Computed values

compound & symmetry & functional & result \\
\hline
ScSbO$_{4}$ & Cmmm & r²SCAN+rVV10 & volume 11.8 Å³/atom \\
HfVCAs & P6$_{3}$mc & DFT (r2SCAN) & field gradient Vzz (Hf) 6.04 ×10²¹ V/m²; field gradient's asymmetry (Hf) 0.00; quadrupole coupling size (Hf) 492 MHz; highest NQR line (Hf) 105 MHz; field gradient Vzz (V) -1.71 ×10²¹ V/m²; field gradient's asymmetry (V) 0.00 \\